First-principles data

r2SCAN predicts that NbVZn<sub>4</sub> [F-43m] has a plasma frequency of 2.85 eV, a rms Fermi velocity of 2.30 ×10⁵ m/s, a resistivity times mean free path of 16.5 ×10⁻¹⁶ Ω m² and a spin polarisation of current of 11 %.
r2SCAN gives Cu2RhSeS2 [C2/m] a plasma frequency of 1.76 eV, a rms Fermi velocity of 1.94 ×10⁵ m/s, a resistivity times mean free path of 32.6 ×10⁻¹⁶ Ω m², a lowest plasma frequency of 0.84 eV, a highest plasma frequency of 2.66 eV and a resistivity times mean free path along best axis of 14.7 ×10⁻¹⁶ Ω m².
r2SCAN gives HfTi<sub>3</sub>Mn<sub>2</sub> [P4/mmm] a plasma frequency of 4.40 eV, a rms Fermi velocity of 3.11 ×10⁵ m/s, a resistivity times mean free path of 8.44 ×10⁻¹⁶ Ω m², a lowest plasma frequency of 2.65 eV, a highest plasma frequency of 5.05 eV and a resistivity times mean free path along best axis of 6.43 ×10⁻¹⁶ Ω m².
r2SCAN gives V<sub>5</sub>Cr<sub>4</sub>Rh [P4/mmm] a plasma frequency of 3.97 eV, a rms Fermi velocity of 3.36 ×10⁵ m/s, a resistivity times mean free path of 12.4 ×10⁻¹⁶ Ω m², a lowest plasma frequency of 3.04 eV, a highest plasma frequency of 4.36 eV and a resistivity times mean free path along best axis of 10.4 ×10⁻¹⁶ Ω m².
r2SCAN predicts that Rb<sub>2</sub>CaNpO<sub>6</sub> [Fm-3m] has a plasma frequency of 0.96 eV, a rms Fermi velocity of 0.74 ×10⁵ m/s, a resistivity times mean free path of 41.5 ×10⁻¹⁶ Ω m² and a spin polarisation of current of -100 %.
r2SCAN predicts that HfAlB<sub>4</sub> [P6/mmm] has a plasma frequency of 5.78 eV, a rms Fermi velocity of 7.40 ×10⁵ m/s, a resistivity times mean free path of 12.3 ×10⁻¹⁶ Ω m², a lowest plasma frequency of 5.72 eV, a highest plasma frequency of 5.89 eV and a resistivity times mean free path along best axis of 12.0 ×10⁻¹⁶ Ω m².
r2SCAN gives Sc<sub>4</sub>VRu<sub>5</sub> [P4/mmm] a plasma frequency of 5.49 eV, a rms Fermi velocity of 6.16 ×10⁵ m/s, a resistivity times mean free path of 10.8 ×10⁻¹⁶ Ω m², a lowest plasma frequency of 3.69 eV, a highest plasma frequency of 6.20 eV and a resistivity times mean free path along best axis of 8.76 ×10⁻¹⁶ Ω m².
r2SCAN predicts that Pd3Au8 [C2/m] has a plasma frequency of 6.21 eV, a rms Fermi velocity of 9.79 ×10⁵ m/s, a resistivity times mean free path of 13.0 ×10⁻¹⁶ Ω m², a lowest plasma frequency of 5.75 eV, a highest plasma frequency of 7.00 eV and a resistivity times mean free path along best axis of 10.5 ×10⁻¹⁶ Ω m².
r2SCAN predicts that SrPdP [P6<sub>3</sub>/mmc] has a plasma frequency of 4.80 eV, a rms Fermi velocity of 6.44 ×10⁵ m/s, a resistivity times mean free path of 16.9 ×10⁻¹⁶ Ω m², a lowest plasma frequency of 0.87 eV, a highest plasma frequency of 5.85 eV and a resistivity times mean free path along best axis of 11.6 ×10⁻¹⁶ Ω m².
r2SCAN gives Mn<sub>2</sub>Ir<sub>6</sub>B [Fm-3m] a plasma frequency of 3.96 eV, a rms Fermi velocity of 3.46 ×10⁵ m/s and a resistivity times mean free path of 12.1 ×10⁻¹⁶ Ω m².
r2SCAN gives Y<sub>2</sub>ZrRu [Imm2] a plasma frequency of 3.56 eV, a rms Fermi velocity of 3.80 ×10⁵ m/s, a resistivity times mean free path of 15.6 ×10⁻¹⁶ Ω m², a lowest plasma frequency of 3.27 eV, a highest plasma frequency of 3.90 eV and a resistivity times mean free path along best axis of 12.2 ×10⁻¹⁶ Ω m².
r2SCAN predicts that HfPd<sub>5</sub>P [P4/mmm] has a plasma frequency of 2.91 eV, a rms Fermi velocity of 3.48 ×10⁵ m/s, a resistivity times mean free path of 23.3 ×10⁻¹⁶ Ω m², a lowest plasma frequency of 2.86 eV, a highest plasma frequency of 2.94 eV and a resistivity times mean free path along best axis of 21.0 ×10⁻¹⁶ Ω m².
r²SCAN+rVV10 predicts that Zr<sub>2</sub>TiTe<sub>6</sub> [C2/m] has a plasma frequency of 2.09 eV, a rms Fermi velocity of 4.11 ×10⁵ m/s, a resistivity times mean free path of 50.7 ×10⁻¹⁶ Ω m², a lowest plasma frequency of 1.38 eV, a highest plasma frequency of 2.41 eV and a resistivity times mean free path along best axis of 40.0 ×10⁻¹⁶ Ω m².
r²SCAN+rVV10 predicts that AgGeTe4 [P21/m] has a plasma frequency of 2.11 eV, a rms Fermi velocity of 3.32 ×10⁵ m/s, a resistivity times mean free path of 40.4 ×10⁻¹⁶ Ω m², a lowest plasma frequency of 1.48 eV, a highest plasma frequency of 2.39 eV and a resistivity times mean free path along best axis of 31.8 ×10⁻¹⁶ Ω m².
r²SCAN+rVV10 predicts that BaLaS<sub>2</sub> [R-3m] has a plasma frequency of 4.05 eV, a rms Fermi velocity of 6.60 ×10⁵ m/s, a resistivity times mean free path of 20.5 ×10⁻¹⁶ Ω m², a lowest plasma frequency of 3.98 eV, a highest plasma frequency of 4.18 eV and a resistivity times mean free path along best axis of 19.5 ×10⁻¹⁶ Ω m².
r2SCAN gives YRuIrGe<sub>2</sub> [I-4m2] a plasma frequency of 4.78 eV, a rms Fermi velocity of 6.83 ×10⁵ m/s, a resistivity times mean free path of 14.9 ×10⁻¹⁶ Ω m², a lowest plasma frequency of 3.96 eV, a highest plasma frequency of 6.10 eV and a resistivity times mean free path along best axis of 9.28 ×10⁻¹⁶ Ω m².
r2SCAN predicts that CaRhGe<sub>3</sub> [Cmmm] has a plasma frequency of 4.24 eV, a rms Fermi velocity of 5.88 ×10⁵ m/s, a resistivity times mean free path of 16.8 ×10⁻¹⁶ Ω m², a lowest plasma frequency of 3.15 eV, a highest plasma frequency of 5.20 eV and a resistivity times mean free path along best axis of 11.6 ×10⁻¹⁶ Ω m².
r2SCAN gives Zn<sub>7</sub>Ga<sub>12</sub>Al [R-3] a plasma frequency of 6.04 eV, a rms Fermi velocity of 8.44 ×10⁵ m/s, a resistivity times mean free path of 12.2 ×10⁻¹⁶ Ω m², a lowest plasma frequency of 5.92 eV, a highest plasma frequency of 6.11 eV and a resistivity times mean free path along best axis of 11.9 ×10⁻¹⁶ Ω m².
r2SCAN predicts that ScAgAl [P63/mmc] has a plasma frequency of 4.95 eV, a rms Fermi velocity of 5.43 ×10⁵ m/s, a resistivity times mean free path of 11.6 ×10⁻¹⁶ Ω m², a lowest plasma frequency of 4.08 eV, a highest plasma frequency of 6.36 eV and a resistivity times mean free path along best axis of 7.71 ×10⁻¹⁶ Ω m².
r2SCAN gives BaPd<sub>2</sub>Ge<sub>2</sub> [I4/mmm] a plasma frequency of 4.83 eV, a rms Fermi velocity of 5.88 ×10⁵ m/s, a resistivity times mean free path of 13.3 ×10⁻¹⁶ Ω m², a lowest plasma frequency of 3.85 eV, a highest plasma frequency of 5.25 eV and a resistivity times mean free path along best axis of 10.7 ×10⁻¹⁶ Ω m².
r2SCAN gives Sc<sub>6</sub>CrBi<sub>2</sub> [P-62m] a plasma frequency of 1.44 eV, a rms Fermi velocity of 3.06 ×10⁵ m/s, a resistivity times mean free path of 74.8 ×10⁻¹⁶ Ω m², a lowest plasma frequency of 1.06 eV, a highest plasma frequency of 2.00 eV and a resistivity times mean free path along best axis of 39.6 ×10⁻¹⁶ Ω m².
r2SCAN gives HfZr<sub>5</sub> [Cmmm] a plasma frequency of 5.61 eV, a rms Fermi velocity of 4.46 ×10⁵ m/s, a resistivity times mean free path of 7.45 ×10⁻¹⁶ Ω m², a lowest plasma frequency of 5.26 eV, a highest plasma frequency of 5.81 eV and a resistivity times mean free path along best axis of 6.86 ×10⁻¹⁶ Ω m².
r2SCAN gives Sc<sub>3</sub>RhO [I4/mcm] a plasma frequency of 3.00 eV, a rms Fermi velocity of 2.84 ×10⁵ m/s, a resistivity times mean free path of 16.7 ×10⁻¹⁶ Ω m², a lowest plasma frequency of 2.93 eV, a highest plasma frequency of 3.12 eV and a resistivity times mean free path along best axis of 16.5 ×10⁻¹⁶ Ω m².
r2SCAN predicts that TiRuSi [Ima2] has a plasma frequency of 1.92 eV, a rms Fermi velocity of 2.54 ×10⁵ m/s, a resistivity times mean free path of 36.5 ×10⁻¹⁶ Ω m², a lowest plasma frequency of 1.32 eV, a highest plasma frequency of 2.71 eV and a resistivity times mean free path along best axis of 20.4 ×10⁻¹⁶ Ω m².
r2SCAN predicts that Sr<sub>2</sub>MgZn<sub>3</sub>Ga<sub>4</sub> [P-4m2] has a plasma frequency of 5.58 eV, a rms Fermi velocity of 8.07 ×10⁵ m/s, a resistivity times mean free path of 13.3 ×10⁻¹⁶ Ω m², a lowest plasma frequency of 5.25 eV, a highest plasma frequency of 5.74 eV and a resistivity times mean free path along best axis of 12.3 ×10⁻¹⁶ Ω m².
r2SCAN predicts that CoNi<sub>4</sub>Pt<sub>7</sub> [P-1] has a plasma frequency of 4.44 eV, a rms Fermi velocity of 3.35 ×10⁵ m/s, a resistivity times mean free path of 10.3 ×10⁻¹⁶ Ω m², a lowest plasma frequency of 4.08 eV, a highest plasma frequency of 4.98 eV and a resistivity times mean free path along best axis of 8.64 ×10⁻¹⁶ Ω m².
r2SCAN predicts that ScPdAu [Cmcm] has a plasma frequency of 5.15 eV, a rms Fermi velocity of 5.68 ×10⁵ m/s, a resistivity times mean free path of 11.3 ×10⁻¹⁶ Ω m², a lowest plasma frequency of 4.86 eV, a highest plasma frequency of 5.58 eV and a resistivity times mean free path along best axis of 9.59 ×10⁻¹⁶ Ω m².
r2SCAN predicts that Ta<sub>4</sub>Nb<sub>3</sub>Ni<sub>6</sub> [R-3m] has a plasma frequency of 2.56 eV, a rms Fermi velocity of 1.77 ×10⁵ m/s, a resistivity times mean free path of 14.6 ×10⁻¹⁶ Ω m², a lowest plasma frequency of 2.53 eV, a highest plasma frequency of 2.63 eV and a resistivity times mean free path along best axis of 14.0 ×10⁻¹⁶ Ω m².
r2SCAN predicts that Y<sub>2</sub>Rh<sub>3</sub>Al<sub>5</sub> [Cmc2<sub>1</sub>] has a plasma frequency of 3.24 eV, a rms Fermi velocity of 3.87 ×10⁵ m/s, a resistivity times mean free path of 19.1 ×10⁻¹⁶ Ω m², a lowest plasma frequency of 1.92 eV, a highest plasma frequency of 4.49 eV and a resistivity times mean free path along best axis of 10.5 ×10⁻¹⁶ Ω m².
r2SCAN predicts that Ba2HfIrO6 [R-3m] has a plasma frequency of 0.97 eV, a rms Fermi velocity of 1.23 ×10⁵ m/s, a resistivity times mean free path of 71.8 ×10⁻¹⁶ Ω m², a lowest plasma frequency of 0.75 eV, a highest plasma frequency of 1.05 eV and a resistivity times mean free path along best axis of 61.5 ×10⁻¹⁶ Ω m².
r2SCAN gives TiNb<sub>3</sub>Ga<sub>2</sub>N<sub>2</sub> [P3m1] a plasma frequency of 3.29 eV, a rms Fermi velocity of 4.02 ×10⁵ m/s, a resistivity times mean free path of 19.4 ×10⁻¹⁶ Ω m², a lowest plasma frequency of 1.38 eV, a highest plasma frequency of 3.90 eV and a resistivity times mean free path along best axis of 13.9 ×10⁻¹⁶ Ω m².
r2SCAN predicts that Ti<sub>6</sub>Ir<sub>5</sub>Pd [C2/m] has a plasma frequency of 2.59 eV, a rms Fermi velocity of 2.57 ×10⁵ m/s, a resistivity times mean free path of 21.4 ×10⁻¹⁶ Ω m², a lowest plasma frequency of 1.94 eV, a highest plasma frequency of 3.28 eV and a resistivity times mean free path along best axis of 13.8 ×10⁻¹⁶ Ω m².